Simulation summary

r2SCAN+rVV10 run on P42/nmc Zn3P2(100) on F-43m AlP(110) finished: W_sep = 1.93 J m⁻², shortest nearest-neighbor distance across the interface = 2.31 Å, interface dipole = -0.0103 eV
r²SCAN run on rhombohedral LaYH4 in R-3m, No. 166 finished: shear modulus μ = 45 GPa, Young's modulus of elasticity = 111 GPa
r2SCAN+U run on orthorhombic BiMg30NiO32 in Pmmm, No. 47 finished: volume per atom = 10 Å³ per atom
HSE run on Dy3AgGeS7 in P63, Ag vacancy (remark: 4f levels left out) finished: E(0/1+) - E_VBM = 0.33 eV, E_CBM - E(0/1+) = 2.60 eV, E(1−/0) - E_VBM = 0.69 eV, E_CBM - E(1−/0) = 2.24 eV
r²SCAN run on CaSi on InGaAs2(001) finished: interfacial energy per unit area (γ_int) = -0.61 J m⁻²
HSE06 with spin–orbit coupling run on orthorhombic AuInGeS3 in Cmcm, No. 63 finished: undoped electrical conductivity over relaxation time at 900 K = 0.0030 ×10¹⁸ per Ω m s
GAM run on orthorhombic BWO in Aea2, No. 41, -4.5% isotropic strain within the (001) plane finished: conduction-band effective mass = 1.16 mₑ
HSE06 with spin–orbit coupling run on HgCd3Te4 in P-43m finished: undoped electrical conductivity over relaxation time at 600 K = 0.0011 ×10¹⁸ per Ω m s, undoped electrical conductivity over relaxation time at 900 K = 0.028 ×10¹⁸ per Ω m s